Calculations on cubic Li₂BeH₄ (lithium beryllium hydride) in Fd3̄m, cubic with PBE yield a unit cell volume (Z = 8) of 413.8 Å³.